First-principles data

We ran r2SCAN, quasi-harmonic to first order, at constant pressure, with the electrons' part, if any on MoGe2 [Pnma] and found that its heat capacity at constant pressure at 300 K (r2SCAN) is 69.9 J/(mol K).
When Ga2 O6 Sr3 [I4/mmm] is calculated with GGA-PBEsol, the lowest optical phonon frequency at Γ (imaginary shown as negative) is 84.53 cm^-1, the average high-frequency dielectric constant is 4.203, the coefficient of linear expansion at 300 K averaged over the three principal axes is 13.37 ppm/K, the Grüneisen parameter at 300 K is 1.900, the isobaric heat capacity at 300 K is 236.1 J/(mol K) and the entropy at 298.15 K is 266.0 J/(mol K).
When Pd2 Pt1 V1 [P4/mmm] (-1.6% equibiaxial strain in (100)) is calculated with PBEsol+DMFT, the electronic specific heat coefficient C$_{el}$/T is 50.08 mJ/(mol K²).
When B2 Mn1 [R$\bar{3}$m] is calculated with PBEsol+DMFT, the electronic specific heat coefficient C$_{el}$/T is 5.772 mJ/(mol K²). When B2 Mn1 (P6/mmm) is measured, the Sommerfeld coefficient is 4.44 mJ/(mol K²).
We ran r2SCAN+U on Fe1 O12 P3 Ti1 Zn1 [R3c] and found that its Cv (T = 50 K) is 45 J/(mol K), its Cv (T = 100 K) is 117 J/(mol K), its Cv (T = 200 K) is 227 J/(mol K), its Cv (T = 298 K) is 293 J/(mol K), its Cv (T = 600 K) is 389 J/(mol K) and its Cv (T = 1000 K) is 425 J/(mol K).
When Au4 Bi1 In2 [C2/c] is calculated with r²SCAN, the distance to the convex hull is 60 meV/atom, the cohesive energy is 3.08 eV per atom, the D(E$_{F}$) is 0.35 per eV per atom, the bare Sommerfeld coefficient is 5.81 mJ/(mol K²), the D$_{calc}$ is 13.14 g/cm^3 and the DFT+SOC formation energy is -0.094 eV per atom.
We ran PBEsol+DMFT on Y2RuFe3 [P63/mmc] and found that its electronic specific heat coefficient C$_{el}$/T is 78.78 mJ/(mol K²).
We ran r²SCAN on Ir1 Ni2 Zn1 [Cmmm] and found that its distance to the convex hull is 9 meV/atom, its cohesive energy is 4.60 eV per atom, its D(E$_{F}$) is 0.77 per eV per atom, its bare Sommerfeld coefficient is 7.28 mJ/(mol K²), its D$_{calc}$ is 12.89 g/cm^3 and its DFT+SOC formation energy is -0.139 eV per atom.
When Pr1 S6 Y3 [P2$_{1}$/m] is calculated with r²SCAN, the Cv (T = 50 K) is 55 J/(mol K), the Cv (T = 100 K) is 139 J/(mol K), the Cv (T = 200 K) is 210 J/(mol K), the Cv (T = 298 K) is 230 J/(mol K), the Cv (T = 600 K) is 244 J/(mol K) and the Cv (T = 1000 K) is 248 J/(mol K).
When Ru1 Ta15 [Pm$\bar{3}$m] is calculated with PBEsol+DMFT, the electronic specific heat coefficient C$_{el}$/T is 45.60 mJ/(mol K²).
When Ni3 Pt4 Ru1 [I4/mmm] is calculated with PBEsol+DMFT, the electronic specific heat coefficient C$_{el}$/T is 53.208 mJ/(mol K²).
When O5 Ta2 [Pmmn] is calculated with r²SCAN, the S$_{vib}$(50 K) is 9.8 J/(mol K), the S$_{vib}$(100 K) is 36.4 J/(mol K), the S$_{vib}$(200 K) is 93.8 J/(mol K), the S$_{vib}$(298 K) is 142.1 J/(mol K), the S$_{vib}$(600 K) is 245.7 J/(mol K) and the S$_{vib}$(1000 K) is 329.7 J/(mol K). When O5 Ta2 (β) is measured, the standard entropy is 143.1 J/(mol K) (298 K).
When As1 Au1 La4 S2 [P2/m] is calculated with r2SCAN+rVV10, the distance to the convex hull is 79 meV/atom, the cohesive energy is 5.59 eV per atom, the D(E$_{F}$) is 0.67 per eV per atom, the bare Sommerfeld coefficient is 12.72 mJ/(mol K²), the D$_{calc}$ is 6.75 g/cm^3 and the DFT+SOC formation energy is -1.852 eV per atom.
We ran r2SCAN+rVV10 on Ta$_{21.2}$Hf$_{8.6}$O$_{70.2}$ glass (remark: a learned potential made the glass) and found that its S$_{vib}$(300 K) is 2.44 k_B per atom and its zero point energy E$_{ZP}$ is 70.9 meV/atom.
When Y2Ir4CuGa3 [P-4m2] is calculated with r²SCAN, the distance to the convex hull is 62 meV/atom, the cohesive energy is 5.60 eV per atom, the D(E$_{F}$) is 0.41 per eV per atom, the bare Sommerfeld coefficient is 9.7 mJ/(mol K²), the D$_{calc}$ is 11.54 g/cm^3 and the DFT+SOC formation energy is -0.672 eV per atom.
We ran r²SCAN on Fe1 Mg1 Pd2 [P4/mmm] and found that its distance to the convex hull is 65 meV/atom, its cohesive energy is 4.02 eV per atom, its D(E$_{F}$) is 0.54 per eV per atom, its bare Sommerfeld coefficient is 5.04 mJ/(mol K²) and its D$_{calc}$ is 8.16 g/cm^3.
We ran r²SCAN on Sr2Ni3RhGe4 [P-4m2] and found that its distance to the convex hull is 51 meV/atom, its cohesive energy is 4.40 eV per atom, its D(E$_{F}$) is 0.49 per eV per atom, its bare Sommerfeld coefficient is 11.4 mJ/(mol K²) and its D$_{calc}$ is 7.05 g/cm^3.
When BaPd2H4 [I41/a] is calculated with r²SCAN, the distance to the convex hull is 38 meV/atom, the cohesive energy is 3.19 eV per atom, the D(E$_{F}$) is 0.21 per eV per atom, the bare Sommerfeld coefficient is 3.43 mJ/(mol K²) and the D$_{calc}$ is 6.69 g/cm^3.
We ran r²SCAN on AuZn2 [Cmcm] and found that its distance to the convex hull is 4 meV/atom, its cohesive energy is 2.32 eV per atom, its D(E$_{F}$) is 0.24 per eV per atom, its bare Sommerfeld coefficient is 1.68 mJ/(mol K²), its D$_{calc}$ is 11.97 g/cm^3 and its DFT+SOC formation energy is -0.205 eV per atom.
When Ti3 W5 [Im$\bar{3}$m] is calculated with PBEsol+DMFT, the electronic specific heat coefficient C$_{el}$/T is 29.032 mJ/(mol K²).
We ran r2SCAN+rVV10 on In1 Nb1 O3 [R$\bar{3}$] and found that its S$_{vib}$(50 K) is 20.0 J/(mol K), its S$_{vib}$(100 K) is 47.5 J/(mol K), its S$_{vib}$(200 K) is 93.5 J/(mol K), its S$_{vib}$(298 K) is 130.0 J/(mol K), its S$_{vib}$(600 K) is 206.0 J/(mol K) and its S$_{vib}$(1000 K) is 267.5 J/(mol K).
We ran r²SCAN on Ag5 Sb1 Se5 [C2/m] and found that its distance to the convex hull is 59 meV/atom, its cohesive energy is 2.79 eV per atom, its D(E$_{F}$) is 0.37 per eV per atom, its bare Sommerfeld coefficient is 9.7 mJ/(mol K²), its D$_{calc}$ is 6.97 g/cm^3 and its DFT+SOC formation energy is -0.101 eV per atom.
When Ta6NbRu5 [Immm] is calculated with r²SCAN, the distance to the convex hull is 25 meV/atom, the cohesive energy is 7.51 eV per atom, the D(E$_{F}$) is 0.69 per eV per atom, the bare Sommerfeld coefficient is 19.6 mJ/(mol K²), the D$_{calc}$ is 14.59 g/cm^3 and the DFT+SOC formation energy is -0.382 eV per atom.
When La2 Pd1 Zn2 [C2/m] is calculated with r²SCAN, the distance to the convex hull is 34 meV/atom, the cohesive energy is 3.53 eV per atom, the D(E$_{F}$) is 0.68 per eV per atom, the bare Sommerfeld coefficient is 8.00 mJ/(mol K²) and the D$_{calc}$ is 7.19 g/cm^3.
We ran r²SCAN on As1 In3 P2 [Imm2] and found that its lowest optical phonon frequency at Γ (imaginary shown as negative) is 60.23 cm^-1, its coefficient of linear expansion at 300 K averaged over the three principal axes is 4.952 ppm/K, its Grüneisen parameter at 300 K is 0.671, its isobaric heat capacity at 300 K is 138.24 J/(mol K) and its entropy at 298.15 K is 203.34 J/(mol K).
When C2 V2 Zr1 [Immm] (constrained to the ZrNb$_{2}$C$_{2}$ lattice) is calculated with PBEsol+DMFT, the electronic specific heat coefficient C$_{el}$/T is 6.600 mJ/(mol K²).
We ran r²SCAN on Al3 Cu2 Sr1 [P6/mmm] and found that its distance to the convex hull is 20 meV/atom, its cohesive energy is 3.71 eV per atom, its D(E$_{F}$) is 0.26 per eV per atom, its bare Sommerfeld coefficient is 3.66 mJ/(mol K²) and its D$_{calc}$ is 4.57 g/cm^3.
When Heusler Mn$_{2}$VAl [Fm$\bar{3}$m] is calculated with PBEsol+DMFT, the electronic specific heat coefficient C$_{el}$/T is 25.376 mJ/(mol K²).
We ran PBEsol+DMFT on CrB-type YCo and found that its electronic specific heat coefficient C$_{el}$/T is 6.486 mJ/(mol K²).
We ran r2SCAN+U on Ag3 Cr1 F7 [Cm] and found that its distance to the convex hull is 29 meV/atom, its D(E$_{F}$) is 0.14 per eV per atom, its bare Sommerfeld coefficient is 3.6 mJ/(mol K²) and its D$_{calc}$ is 5.68 g/cm^3.
We ran r²SCAN on CdSc2S4 [Fd-3m] and found that its Cv (T = 50 K) is 35.7 J/(mol K), its Cv (T = 100 K) is 88.9 J/(mol K), its Cv (T = 200 K) is 141.4 J/(mol K), its Cv (T = 298 K) is 158.2 J/(mol K), its Cv (T = 600 K) is 170.1 J/(mol K) and its Cv (T = 1000 K) is 172.9 J/(mol K).
We ran r2SCAN+rVV10 on Ba4 Br3 Sb1 [P2/c] and found that its distance to the convex hull is 29 meV/atom, its cohesive energy is 3.86 eV per atom, its D(E$_{F}$) is 0.48 per eV per atom, its bare Sommerfeld coefficient is 9.04 mJ/(mol K²), its D$_{calc}$ is 4.98 g/cm^3 and its DFT+SOC formation energy is -1.839 eV per atom.